With PBEsol, we obtain for TbSBr [No. 129] a cell volume (6 atoms) of 135.7 Å³ and a volume per atom of 22.62 Å³. Calculations on ZnDyCsTe3 [No. 63] with AM05 yield a cell volume (24 atoms) of 867.8 Å³. With r2SCAN+D3(BJ), we obtain for SnHfS2Te2 [No. 10] a cell volume of 164.9 Å³ and a number of formula units Z of 1. Calculations on PtCo4Ti5 [No. 123] with PBEsol yield a cell volume (Z = 1) of 131.2 Å³ and a volume per atom of 13.12 Å³.